First-principles data

trigonal SrMgAu$_{2}$Al$_{2}$ in P$\bar{3}$m1 by DFT (r2SCAN) -> ⟨q$_{Bader}$⟩(Sr) 1.43 e, ⟨q$_{Bader}$⟩(Mg) 1.60 e, ⟨q$_{Bader}$⟩(Au) -2.74 e, ⟨q$_{Bader}$⟩(Al) 1.22 e
tetragonal CaNiRhP$_{2}$ in I$\bar{4}$m2 by DFT (r2SCAN) -> shear modulus μ 65.1 GPa, Young's modulus (Y) 168 GPa, Poisson coefficient 0.29, volumetric mass density 5.87 g/cc, bulk modulus 134 GPa, universal anisotropic index 0.38
tetragonal V$_{4}$WIr$_{5}$ in P4/mmm by DFT (r2SCAN) -> bulk modulus 275 GPa
Ce2SnO in P4/nmm by SevenNet-0 (machine-learned potential) -> lowest zone-center optical phonon frequency (negative if imaginary) 39.04 1/cm
cubic indium antimonide (100) grown on tetragonal InGaSb$_{2}$(001) [zincblende (100)], fit 4 by r2SCAN+rVV10 -> shortest interatomic distance across the interface 2.67 Å
Rb3La2NpTe6 in C2/m by r2SCAN+rVV10 -> formation energy per atom -1.64 eV/atom
AuScO2 in R-3m by DFT (r2SCAN) -> phonon free energy at 50 K 57 meV atom⁻¹, phonon free energy at 100 K 54 meV atom⁻¹, phonon free energy at 200 K 41 meV atom⁻¹, phonon free energy at 298 K 20 meV atom⁻¹, phonon free energy at 600 K -83 meV atom⁻¹, phonon free energy at 1000 K -275 meV atom⁻¹
monoclinic Ca$_{2}$FePtO$_{6}$ in P2$_{1}$/c by r2SCAN+U -> cell volume per atom 11.4 Å3/atom
orthorhombic Na$_{2}$BaH$_{4}$ in Cmcm by r2SCAN+rVV10 -> magnitude of the Ba quadrupole coupling constant 13.3 MHz, maximum barium nuclear quadrupole resonance (NQR) frequency 6.68 MHz
Hg3(BO3)2 in R-3c by r2SCAN and r2SCAN+rVV10 -> static ε$_{r}$ 7.5
tetragonal LaZr$_{2}$Pt$_{2}$ in I4/mmm by DFT (r2SCAN) (remark: metallic, and in good metals electrons carry most of the heat) -> B/G 3.07, compressional wave velocity 4.10 km/s, v$_{t}$ 1.95 km/s, average sound velocity 2.20 km/s, Debye temperature 228 K, minimum phonon thermal conductivity 0.54 W/mK
a-Si$_{0.7}$Al$_{0.3}$O$_{1.85}$ in contact with gallium arsenide by r2SCAN with hybrid band edges (remark: a learned potential made the glass; this method failed its lab check) -> E$_{c}$(Si$_{0.7}$Al$_{0.3}$O$_{1.85}$) - E$_{c}$(GaAs) 3.763 eV, E$_{v}$(GaAs) - E$_{v}$(Si$_{0.7}$Al$_{0.3}$O$_{1.85}$) 3.944 eV